Computed values

Formula; System; Method; Remark; Activation energy for one nearest-neighbor hop (4.54 Å) [eV]
rock salt BaS; sulfur vacancy hopping, 2+ charge state; hybrid DFT (HSE06); not checked against measurements; 1.48